{"compound": "monoclinic C₁₀H₂₁NO₇", "space_group": "P2₁, #4", "method": "r2SCAN+rVV10", "principal EFG component Vzz at the N site [×10²¹ V/m²]": -6.95, "electric field gradient asymmetry η at the nitrogen nucleus": 0.21, "modulus of the nitrogen nuclear quadrupole coupling e²Qq/h [MHz]": 3.43, "frequency of the uppermost N NQR line [MHz]": 2.75}
{"compound": "BaTa2O6", "space_group": "Pmc21", "method": "r²SCAN", "remark": "no self-trapped carrier was found", "energy gain on self-trapping of an excess electron [eV]": 0.00}
{"compound": "MoSi2-type OsAl₂(001)/hexagonal CuScO₂(10-10) heterojunction", "method": "r2SCAN+rVV10 with HSE06 band edges", "VBO (OsAl₂ − CuScO₂) [eV]": 1.45, "CBO (OsAl₂ − CuScO₂) [eV]": -1.17}
{"compound": "cubic AlAu₂Zr", "space_group": "Fm-3m, #225", "system": "(110) surface plane, 7.0 Å slab", "method": "PBEsol", "E_vac − EF [eV]": 4.35}
{"compound": "Cu", "method": "r²SCAN", "ΔHf [eV atom⁻¹]": 0.00}
{"compound": "WAl2Mo2C5", "space_group": "R3m", "method": "SevenNet-0 (machine-learned potential)", "volume per atom [A^3/atom]": 10.4}
{"compound": "tetragonal BeHgS₂", "space_group": "I-42d, #122", "system": "neutral vacant sulfur site (Va_S)", "method": "r2SCAN+rVV10", "vacancy-induced change in total magnetic moment [μ_B]": 0.00}
{"compound": "delta-Eu₂Si₂O₇", "space_group": "Pnma, #62", "method": "r²SCAN", "b-axis hole mass mh,b [m_0]": 1.6, "hole effective mass along the c axis [m_0]": 2.5, "hole eff. mass (a direction) [m_0]": 26}
{"compound": "orthorhombic MnZnBaSe₃", "space_group": "Cmcm, #63", "method": "r2SCAN+rVV10", "separation of the two highest valence bands in the VBM spin channel [eV]": 0.00}
{"compound": "orthorhombic Zr₂CSi", "space_group": "Pmc2₁, #26", "method": "PBEsol", "minimum optical phonon frequency ω_min at the Γ point (imaginary modes negative) [cm⁻¹]": 140.2, "EPC constant λ": 0.264, "average distance an electron travels between collisions at room temperature [nm]": 9.638}
{"compound": "NbPt₂/Ge(110) stack", "method": "r2SCAN with HSE06 band edges", "remark": "this method failed its lab check", "n-type Schottky barrier [eV]": 0.75, "p-type Schottky barrier [eV]": -0.09}
{"compound": "orthorhombic GaAl₃Ag₄Zr₄", "space_group": "Imm2, #44", "method": "r²SCAN", "mean bond length at the Ga site for 3-fold coordination [Å]": 2.610}